ScPtAg [I4mm]
functional: DFT (PBEsol)
E_f: -0.7 eV/atom

ScZr2Ru5Si2 [P4/mbm]
functional: r2SCAN meta-GGA
E_f: -0.8 eV/atom

WIr2 [C2/m]
functional: DFT (PBEsol)
E_f: -0.2 eV/atom

Au4Ni3 [Cm]
functional: r2SCAN meta-GGA
remark: doubtful: it includes the strain energy of another functional's geometry
E_f: 0.1 eV/atom

Ho4OsTe [P21/m]
functional: r²SCAN+rVV10
E_f: -0.7 eV/atom

MgZn2S2Se [I-4m2]
functional: r²SCAN+D3(BJ)
remark: doubtful: it includes the strain energy of another functional's geometry
E_f: -1.2 eV/atom

FeRu4Ga3 [P4/mmm]
functional: r2SCAN meta-GGA
E_f: -0.3 eV/atom

TcI2F2 [Immm]
functional: r²SCAN+rVV10
E_f: -1.2 eV/atom

magnesium hydride (MgH2) [Fm-3m]
functional: SCAN
remark: doubtful: it includes the strain energy of another functional's geometry
E_f: -0.2 eV/atom
observed: MgH2 (rutile, P42/mnm): formation enthalpy = -75.3 kJ/mol, or -0.26 eV/atom

PdSi6 [P21/m]
functional: r2SCAN meta-GGA
E_f: -0.1 eV/atom

FeGa2 [P4/mmm]
functional: DFT-LDA
remark: not the ground state; doubtful
E_f: -0.3 eV/atom

Ga8P5Sb3 [Pm]
functional: r2SCAN meta-GGA
E_f: -0.3 eV/atom

A15 Nb3Ge [Pm-3n]
functional: optB88-vdW
E_f: -0.3 eV/atom

Rb7N12Cl [R-3]
functional: r2SCAN meta-GGA
E_f: -0.4 eV/atom

NbWSi4 [C2/m]
functional: r2SCAN meta-GGA
E_f: -0.4 eV/atom

Zr8Fe2Ni [C2/m]
functional: r2SCAN meta-GGA
E_f: 0.0 eV/atom

Si2Se [Cmcm]
functional: r2SCAN meta-GGA
E_f: -0.2 eV/atom

V5Cr3 [R32]
functional: DFT-LDA
remark: doubtful: it includes the strain energy of another functional's geometry
E_f: 0.1 eV/atom

potassium octafluororhenate(VI) (K2ReF8) [Pnma]
functional: r2SCAN meta-GGA
E_f: -2.7 eV/atom

InGa2Al2N5 [R3m]
functional: r²SCAN+D4+SOC
remark: doubtful: it includes the strain energy of another functional's geometry
E_f: -0.9 eV/atom

Na3Ni2OsO6 [C2/m]
functional: r²SCAN+U
E_f: -1.6 eV/atom

C30H22Cl2CuN2O12 [P-1]
functional: r²SCAN+rVV10
E_f: -0.1 eV/atom

C20H10Br2N2 [C2/c]
functional: r²SCAN+rVV10
E_f: 0.1 eV/atom

trirutile-type lithium hexafluoromolybdate(IV) [P42/mnm]
functional: r²SCAN+U+rVV10
E_f: -3.0 eV/atom

Ti3Ir2CoAl3 [P-62m]
functional: HSE06 hybrid DFT
E_f: -0.9 eV/atom

GaCr3TiSe8 [R3m]
functional: r2SCAN meta-GGA
E_f: -0.9 eV/atom

Er2Al3N5 [Cmc21]
functional: r2SCAN meta-GGA
E_f: -1.7 eV/atom

strontium indium sulfide (SrIn2S4) [Cccm]
functional: r²SCAN+rVV10
E_f: -1.3 eV/atom

YPt3P [I4mm]
functional: r2SCAN meta-GGA
E_f: -1.1 eV/atom

Pd5AgAl6 [P2/m]
functional: r2SCAN meta-GGA
E_f: -0.7 eV/atom

LuZrCdTl5 [P4mm]
functional: r2SCAN meta-GGA
E_f: -0.1 eV/atom

AgZn2InS4 [I-4]
functional: r2SCAN meta-GGA
E_f: -0.8 eV/atom